DFT results

GGA-PBEsol predicts that SrGeP₂ (I-42d) (remark: doubtful) has a mean high-frequency relative permittivity of 10.95 and an isotropically averaged refractive index n(λ → ∞) of 3.309.

r²SCAN gives Pt2TiAl (C2/m) an absolute local spin moment on Ti including SOC of 0.46 μ_B.

r²SCAN gives SrBa₂TeO₆ (R-3) a ΔH_f of -2.6 eV atom⁻¹.

r²SCAN predicts that Sn₂GaGe (I-42d) has an intensity reflection coefficient at 450 nm of 37 %, an intensity reflection coefficient at 550 nm of 31 %, an intensity reflection coefficient at 633 nm of 34 % and an intensity reflection coefficient at 650 nm of 35 %.

LDA gives ZrAg₃NaSe₄ (P-43m) (biaxially strained by +2% in the (111) plane, cell otherwise fixed) an elastic strain energy of 5.279 meV atom⁻¹ and a direction-averaged in-plane stress σ_ip (positive for tension) of 1.565 GPa.

r²SCAN predicts that the amorphous Ba₂Ta₂O₇/Si insulator-semiconductor interface (remark: a learned potential made the glass; this method failed its lab check) has a density of the insulating layer of 6.062 g/cm3 and a gate dielectric optical permittivity ε_opt of 3.246.

r²SCAN+rVV10 gives Bi₅AgTe₈ (F-43m) (at a temperature of 300 K) a cutoff frequency for 50% of the phonon heat transport of 15 cm^-1 and a cutoff frequency for 90% of the phonon heat transport of 63 cm^-1.

r²SCAN+rVV10 gives MnSr₂GeSe₅ (Cmc2₁) a G of 22.5 GPa, an E of 57.6 GPa, a Poisson's coefficient ν of 0.28, a ρ of 5.00 g/cm3, a bulk modulus (K) of 42.2 GPa and an elastic anisotropy index Aᵁ of 0.58.

r²SCAN predicts that Hf3RhGe3 (C2/m) has a cell volume per atom of 18 Å^3/atom.

r²SCAN predicts that Co₆Mn₅Ge (Immm) has a ΔH_f of -0.2 eV atom⁻¹.

r²SCAN+rVV10 predicts that Fd-3m LaRh2(110) on Pnma CaZrO3(100) has a d_min (film–substrate) of 2.19 angstrom and a dipole-induced potential shift at the interface of 0.72 eV.

r²SCAN+U gives NiSnTeO6 (P-31c) an energy above the ground-state hull of 40 meV atom⁻¹, a ρ of 6.72 g/cm3 and a formation energy with SOC of -1.443 eV atom⁻¹.

r²SCAN gives CoNdSb₂ (P4/nmm) a G of 41.4 GPa, an E of 105 GPa, a Poisson's coefficient ν of 0.26, a ρ of 7.83 g/cm3, a bulk modulus (K) of 73.5 GPa and an elastic anisotropy index Aᵁ of 0.06.

GGA-PBEsol predicts that RbHS (R3m) (P = 3 GPa) has a static relative permittivity of 6.

r²SCAN predicts that SrIrP (P213) has a DOS at E_F with SOC of 0.21 per eV per atom.

PET-OMat-S (machine-learned potential) predicts that PdGaIn4 (P4/mmm) has a lowest optical-branch frequency at the BZ center (negative for an imaginary mode) of 58.94 cm^-1.

r²SCAN with HSE06 band edges predicts that H in an interstitial position in Bi₄Ni₄Hf₃ (I-42m) (in the growth regime where the defect forms most readily) has a formation energy E_f of the defect with charge +1 for a Fermi level at the top of the valence band of 0.84 eV, a formation energy E_f of the defect with charge 0 for a Fermi level at the top of the valence band of 1.39 eV and a formation energy E_f of the defect with charge -1 for a Fermi level at the top of the valence band of 2.37 eV.

r²SCAN gives Ca2Pd6B (P4/mmm) a shortest Pd–B bond length of 2.08 angstrom, a distance between nearest palladium atoms of 2.86 angstrom and a shortest Ca–Pd bond length of 2.87 angstrom.

r²SCAN+rVV10 with HSE06 band edges gives LiH (100) grown on tetragonal HfO₂ (001) a valence band offset (film relative to the substrate) of 2.42 eV and a conduction band offset (film relative to the substrate) of 0.07 eV.

r²SCAN+U+rVV10 gives InMnRbI₄ (P2₁/m) a cell volume per atom of 41 Å^3/atom.

HISS predicts that Sn₂CdBeSbAs₃ (Cm) has a calculated electronic band gap of 0.4 eV.

PET-OMAD-S+D3(BJ) (machine-learned potential) predicts that Mg₂SrN₂ (P-3m1) (biaxially strained by +2% in the (0001) plane, cell otherwise fixed) has an elastic strain energy of 8.577 meV atom⁻¹ and a direction-averaged in-plane stress σ_ip (positive for tension) of 4.769 GPa.

r²SCAN+rVV10 with HSE06 band edges gives cubic ZnS (110) grown on CuGaSe₂ (110) a valence band offset (film relative to the substrate) of -1.26 eV.

r²SCAN predicts that In₃IrRhZr₃ (P-6) has an a-axis resistivity at 300 K of 56 μΩ-cm and a ρ_c(300 K) of 15 μΩ-cm.